We ran r²SCAN on LiBaPu2N4 (Cmcm) and found that its bulk resistivity times mean free path along the axis where the product is largest is 196 ×10⁻¹⁶ Ω m² and its current spin polarization is 100 %.
We ran r²SCAN+rVV10 on SiC (110) [F-43m] covered by hexagonal SrPd5 (10-10) and found that its minimum atom–atom distance between film and substrate is 2.13 angstrom and its interface dipole Δ is 0.09 eV.